First-principles data

Formula; Space group; Theory; Remark; d31 (SHG) [pm/V]
YIn(AsO4)2; I-4m2; DFT-r2SCAN; signs depend on the cell's orientation; -0.23